Simulation summary

compound & symmetry & functional & result \\
\hline
1T-SiTe$_{2}$ & P-3m1 & LDA+SOC & cell volume (3 atoms) 77.64 Å³ \\
HfZrSe$_{4}$ & I4$_{1}$/a & PET-OMAD-S (machine-learned potential) & cell volume 565.9 Å³; number of formula units Z 4 \\
HfTiS$_{6}$ & Pm & HSE06+D3 & cell volume (8 atoms) 156.4 Å³ \\
ZrMo$_{2}$Se$_{8}$ & P-3m1 & r²SCAN+D3(BJ) & cell volume 313.6 Å³; number of formula units Z 1 \\
InF$_{3}$ & R-3c & PET-OMAD-S (machine-learned potential) & cell volume (hexagonal axes) 367.4 Å³; number of formula units Z 6 \\
Y$_{2}$CdCu & P4/mmm & PBEsol & cell volume 91.03 Å³; number of formula units Z 1 \\
YScO$_{2}$S & P3m1 & r2SCAN & cell volume (5 atoms) 74.95 Å³ \\
HgZnS$_{2}$ & P3m1 & LDA & cell volume 86.97 Å³; number of formula units Z 1; volume per atom 21.74 Å³ \\
CaGeO$_{3}$ wollastonite & P-1 & r2SCAN & cell volume 434.1 Å³; number of formula units Z 6; volume per atom 14.47 Å³ \\
InSbTe$_{2}$ & R3m & r²SCAN+rVV10 & cell volume (hexagonal axes) 392.6 Å³; number of formula units Z 3 \\
VIrSn & F-43m & PBEsol & cell volume (12 atoms) 218.3 Å³ \\
TiGeO$_{4}$ & Cmmm & MACE-MPA-0 (machine-learned potential) & cell volume 122.5 Å³; number of atoms in the cell 12 \\
KZnGe & P6$_{3}$/mmc & r2SCAN & cell volume (Z = 2) 165.8 Å³; volume per atom 27.64 Å³ \\
CsNbCl$_{3}$ & P6$_{3}$/mmc & PBE & cell volume 318.8 Å³; number of atoms in the cell 10; volume per atom 31.88 Å³ \\
Cd6FeO8 & I4/mmm & r2SCAN & cell volume (Z = 2) 399.3 Å³ \\
TiRe$_{2}$S$_{4}$Se$_{2}$ & P3m1 & rev-vdW-DF2 & cell volume 179.1 Å³; number of formula units Z 1 \\